First-principles data

* 4H-SiC [P63mc], O on C's site next to Sc on Si's site: DFT-r2SCAN lowest energy found at a separation of 3.61 Å relative to the nearest-neighbor pair (charge state +1) 1.70 eV